First-principles data

- tetragonal cesium manganese indium fluoride Cs2MnInF6 (P42/mmc): HSE mean altermagnetic spin-splitting energy calculated with the HSE06 hybrid functional 0.067 eV
- Cs3ReF8 (I4/mmm): a test of r2SCAN's magnetic order (no splitting calculated) (remark: not an altermagnet) mean altermagnetic spin-splitting energy calculated with the HSE06 hybrid functional 0.000 eV
- ZnMnO2 (Pna21): HSE mean altermagnetic spin-splitting energy calculated with the HSE06 hybrid functional 0.013 eV